Computed values

hexagonal TiC (titanium carbide) (space group P63/mmc) was studied in DFT-r2SCAN, where its unit cell volume equals 83.60 Å³ and its number of atoms in the cell equals 8.

Within r2SCAN+rVV10, tetragonal AlAuSe2 (space group P-4m2) is found to have a conventional cell volume of 90.85 Å³ and a number of formula units Z of 1.

Within MACE-MPA-0 (machine-learned potential), hexagonal EuHg2 (space group P6/mmm) is found to have a conventional cell volume (3 atoms) of 83.96 Å³ and a volume per atom of 27.99 Å³.

orthorhombic Mg3Se2Te2Zn (space group Pmm2) was studied in DFT-HSE06, where its unit cell volume equals 231.2 Å³ and its number of atoms in the cell equals 8.

NaCoNiAl3Si (space group P4/nmm) was studied in DFT-r2SCAN, where its unit cell volume equals 215.0 Å³ and its number of formula units Z equals 2.

monoclinic CoGe2Ir (space group P21) was studied in DFT-PBE, where its cell volume V equals 114.0 Å³ and its number of formula units Z equals 2.

Mo3Cr3Ga2 (space group R32) was studied in DFT-r2SCAN, where its unit cell volume (hexagonal axes) equals 324.4 Å³, its number of atoms in the cell equals 24 and its volume per atom equals 13.52 Å³.

Within MS0, tetragonal Mo2V (space group I4/mmm) is found to have a cell volume V of 88.20 Å³ and a number of atoms in the cell of 6.

rhombohedral ordered Mg0.5Zn0.5Se (space group R-3m) was studied in PET-MAD-S 1.6 (machine-learned potential), where its cell volume V (hexagonal axes) equals 236.9 Å³, its number of atoms in the cell equals 12 and its volume per atom equals 19.74 Å³.

Within LAK, trigonal AlGa3N3Sb (space group P3m1) is found to have a volume of the conventional unit cell (8 atoms) of 131.0 Å³ and a volume per atom of 16.38 Å³.

Within r2SCAN+rVV10, orthorhombic Ba2HgSb2 (space group Cmc21) is found to have a conventional cell volume of 748.6 Å³ and a number of formula units Z of 4.

hexagonal CNbRuZr (space group P-6m2) was studied in DFT (LDA), where its volume of the unit cell (8 atoms) equals 111.1 Å³.

Within DFT-r2SCAN, triclinic BInO2 (space group P1) is found to have a cell volume V (24 atoms) of 379.4 Å³.

NaCl-type sodium bromide was studied in PET-MAD-S 1.6+D3(BJ) (machine-learned potential), where its unit cell volume equals 204.3 Å³ and its number of atoms in the cell equals 8.

Within r2SCAN+rVV10, In2NiAg2Cu7 (space group Pmm2) is found to have a unit cell volume (Z = 1) of 164.7 Å³.

Within SevenNet-l3i5 (machine-learned potential), β-tin silicon (space group I41/amd) is found to have a volume of the conventional unit cell of 61.30 Å³ and a number of atoms in the cell of 4.

Within PET-OMat-S (machine-learned potential), rhombohedral NaSe2Tl (space group R-3m) is found to have a unit cell volume (hexagonal axes) of 316.9 Å³ and a number of formula units Z of 3.

Within PET-MAD-S 1.6 (machine-learned potential), rhombohedral N8Pb3Si3 (space group R-3m) is found to have a cell volume V (hexagonal axes, 42 atoms) of 491.1 Å³ and a volume per atom of 11.69 Å³.

cubic NaMgF3 (sodium magnesium fluoride) (space group Pm-3m) was studied in DFT-PBE, where its volume of the unit cell (Z = 1) equals 61.37 Å³.

Within DFT-r2SCAN, orthorhombic Ag2AuGe (space group Pmmn) is found to have a unit cell volume (8 atoms) of 139.8 Å³.

monoclinic Al5As2GaSb4 (space group Pm) was studied in DFT-PBE, where its unit-cell volume equals 334.1 Å³, its number of atoms in the cell equals 12 and its volume per atom equals 27.84 Å³.

Within DFT-PBEsol, cubic F6GaLiNa2 (space group Fm-3m) is found to have a unit cell volume of 455.0 Å³ and a number of formula units Z of 4.

Within DFT-PBEsol, orthorhombic Al2InNP2 (space group Imm2) is found to have a unit cell volume (Z = 2) of 218.2 Å³ and a volume per atom of 18.18 Å³.

NiAs-type nickel bismuthide was studied in DFT-r2SCAN, where its cell volume equals 76.99 Å³ and its number of formula units Z equals 2.

Within rev-vdW-DF2, orthorhombic GeF2 (germanium difluoride) (space group P212121) is found to have a unit-cell volume of 188.8 Å³ and a number of atoms in the cell of 12.

Within DFT-r2SCAN, monoclinic Cu4GeS6Sn (space group Cm) is found to have a cell volume (24 atoms) of 459.1 Å³ and a volume per atom of 19.13 Å³.

Cu2PdSi (space group Cmcm) was studied in DFT-r2SCAN, where its cell volume (16 atoms) equals 203.7 Å³.

monoclinic MgO2Sn (space group P21/m) was studied in PET-OMat-S (machine-learned potential), where its unit cell volume (Z = 2) equals 135.8 Å³.

monoclinic Au8BaHfSb4 (space group C2/m) was studied in DFT-PBE, where its unit-cell volume equals 647.0 Å³ and its number of atoms in the cell equals 28.

Within r2SCAN+rVV10, tetragonal BaNaRhSi (space group P4/nmm) is found to have a volume of the conventional unit cell (8 atoms) of 241.4 Å³.

monoclinic CCa3Te (space group C2/m) was studied in DFT-r2SCAN, where its unit cell volume equals 637.0 Å³ and its number of atoms in the cell equals 20.

hexagonal BaTi(BO3)2 (barium titanium borate) (space group P63/m) was studied in r2SCAN+rVV10, where its unit cell volume equals 239.0 Å³ and its number of formula units Z equals 2.